Computed values

Within r2SCAN+rVV10, In-site Pb in InSbF$_{6}$ (C2/m, No. 12) (1 out of 4) (remark: doubtful: the cells may differ in a second way, such as a distortion that only some of them made, so their differences needn't come from the stated change) is found to have a ΔE$_{sub}$ of 1.84 eV.
Within DFT-r2SCAN, Ca3Cu4 (Cmcm) is found to have a shear elastic modulus of 21.5 GPa, a Young modulus of 56.6 GPa, a negative ratio of transverse to axial strain of 0.32, a crystallographic density D$_{x}$ of 4.25 g cm⁻³, an incompressibility K of 51.0 GPa and an A^U of 0.25.
Within DFT-r2SCAN, CsGa3(SeO3)2F6 (P63mc) (at 300 K) is found to have a cutoff frequency for 50% of the phonon heat transport in 100 nm grains of 47 cm⁻¹ and a cutoff frequency for 90% of the phonon heat transport in 100 nm grains of 275 cm⁻¹.
Ti2N on AlN(10-10) was studied in DFT-r2SCAN, where its interfacial energy per unit area (γ$_{int}$) equals 1.37 J/m2.
Within r2SCAN with HSE06 band edges, interstitial As in chalcopyrite MgSiAs2 (I-42d) is found to have a (2+/1+) double donor level above the valence band of 0.20 eV, a (2+/1+) double donor level below the conduction band of 1.60 eV, a (1+/0) donor level above the valence band of 0.78 eV, a (1+/0) donor level below the conduction band of 1.03 eV, a (0/1-) acceptor level above the valence band of 0.97 eV and a (0/1-) acceptor level below the conduction band of 0.83 eV.
Within DFT-r2SCAN, Zr3Co2Si7 (P2/m) is found to have an ε$_{2}$^inter(3 eV) of 17 and an ε$_{2}$^inter(5 eV) of 13.
Co$_{3}$Al$_{2}$Ge (Cmmm, No. 65) was studied in DFT-r2SCAN (remark: without LO-TO splitting), where its highest-frequency Γ mode without LO–TO splitting equals 379 cm⁻¹.
bismuth metasilicate (Bi$_{2}$SiO$_{5}$) (Cmc2$_{1}$, No. 36) was studied in DFT-r2SCAN, where its bulk-to-shear modulus ratio equals 1.45, its longitudinal speed of sound equals 4.28 km s⁻¹, its transverse sound velocity equals 2.56 km s⁻¹, its average sound velocity equals 2.83 km s⁻¹, its Debye temperature θ$_{D}$ equals 350 K and its minimum lattice thermal conductivity κ$_{min}$ equals 0.90 W/mK.
Ca$_{5}$Mg$_{3}$ (Cmmm, No. 65) was studied in DFT-r2SCAN, where its calculated band-gap energy equals 0.00 eV.
Ag$_{8}$Au$_{2}$Sn (C2/m, No. 12) was studied in DFT-r2SCAN, where its calculated E$_{g}$^SOC equals 0.00 eV.
Cs$_{2}$ZnSnTeSe$_{3}$ (Cm, No. 8) was studied in PBE0, where its calculated band-gap energy equals 3.07 eV.
Within r2SCAN+D3(BJ), ordered PtSe$_{1.8}$Te$_{0.2}$ (Cm, No. 8) (-1.2% [001] uniaxial strain) is found to have a V/N of 21.2 A^3/atom.
cadmium orthosilicate (Cd$_{2}$SiO$_{4}$) (I-42d, No. 122) (at the lattice parameters of Zn$_{2}$SiO$_{4}$) was studied in DFT-r2SCAN, where its calculated minimum vertical band gap equals 2.348 eV.
Within DFT-r2SCAN, Ta$_{2}$VO$_{6}$ (P4$_{2}$/mnm, No. 136) is found to have a net magnetization of 0.00 μB/atom.
Within DFT-r2SCAN, the 193Ir Mössbauer parameters of La$_{2}$IrPtZn (P4/nmm, No. 129) is found to have a δ(Ir) relative to metallic Ir of 3.53 mm/s.
Within DFT-r2SCAN, Tb$_{3}$CuSnS$_{7}$ (P6$_{3}$, No. 173) is found to have a shear elastic modulus of 30.8 GPa, a Young modulus of 79.7 GPa, a negative ratio of transverse to axial strain of 0.30, a crystallographic density D$_{x}$ of 5.69 g cm⁻³, an incompressibility K of 63.8 GPa and an A^U of 0.42. As measured, it has a density of 5.79 g/cm³ (hexagonal, X-ray density).